DFT (r2SCAN) predicts that the CsLaP$_{4}$O$_{12}$ (10$\bar{2}$) surface (space group P2$_{1}$) (outermost layer half a layer of O, subsurface O, from the bulk band edges) has a surface ionization energy of 8.60 eV.
hybrid DFT (HSE06) gives a W dopant on a Si site (W$_\text{Si}$) in amorphous SiO$_{2}$ (remark: this method missed its lab check; a learned potential made the glass; HSE06 spreads holes too much in silica; often inside a band) a standard deviation over sites of the vertical level above valence band (charge 0 to -1) of 0.32 eV.
DFT (r2SCAN) gives YPdAg (space group Pmma) an energy of formation of -0.56 eV per atom.
DFT (r2SCAN) gives Fr$_{2}$MnI$_{2}$Cl$_{4}$ (space group I4/mmm) (+0.5% biaxial strain in the (001) plane) a strain normal to the (001) plane of -1.221 %.